Calculated properties

1. InB2N3 (space group #42): rVV10 conventional cell volume (Z = 4) 272.4 Å³
2. RuOs3P2O10 (space group #12): DFT (r2SCAN) conventional cell volume 372.5 Å³, number of atoms in the cell 32
3. ZrNi4P2 (space group P42/mnm): DFT (PBE) conventional cell volume (Z = 2) 172.6 Å³
4. NbVMoAl (space group #40): BEEF-vdW conventional cell volume 251.1 Å³, number of formula units Z 4, volume per atom 15.69 Å³
5. CdSe (cadmium selenide) (space group #136): Stillinger-Weber (force field) conventional cell volume 241.1 Å³, number of formula units Z 4, volume per atom 30.13 Å³
6. HfZr5N6 (space group #189): SevenNet-0 (machine-learned potential) conventional cell volume 160.4 Å³, number of atoms in the cell 12
7. half-Heusler ThNiSn: DFT (r2SCAN) conventional cell volume (Z = 4) 282.5 Å³
8. Sr2SbBr (space group #141): MS-B86bl conventional cell volume (Z = 4) 615.7 Å³, volume per atom 38.48 Å³
9. In3P2As (space group #186): hybrid DFT (HSE06) conventional cell volume 318.7 Å³, number of atoms in the cell 12, volume per atom 26.56 Å³
10. Mg2AuN (space group #166): DFT (r2SCAN) conventional cell volume (hexagonal axes) 172.7 Å³, number of formula units Z 3
11. SrTiO3 (STO) (space group #160): PET-OMat-S (machine-learned potential) conventional cell volume (hexagonal axes) 185.4 Å³, number of formula units Z 3
12. Mg4Cu3Ag (space group #123): DFT (r2SCAN) conventional cell volume (8 atoms) 127.4 Å³
13. KNa2Au3Sb2 (space group #166): DFT (r2SCAN) conventional cell volume (hexagonal axes, 24 atoms) 636.3 Å³, volume per atom 26.51 Å³
14. ordered ZnS0.25Se0.25Te0.5 (space group #111): Stillinger-Weber (force field) conventional cell volume (8 atoms) 199.4 Å³
15. LaAgCdP2 (space group #156): DFT (r2SCAN) conventional cell volume (Z = 1) 112.6 Å³
16. MgZnTi2O6 (space group #146): DFT (r2SCAN) conventional cell volume (hexagonal axes) 306.6 Å³, number of formula units Z 3